Formula; Symmetry; Functional; Result
Al2V3W3; Pmm2; r2SCAN meta-GGA; bulk elastic modulus 219 GPa
BaYb2NiO5; Immm; r2SCAN+U; "⟨V_Bader⟩(Ba) 22.6 Å3; ⟨V_Bader⟩(Yb) 12.2 Å3; ⟨V_Bader⟩(Ni) 8.3 Å3; ⟨V_Bader⟩(O) 12.8 Å3"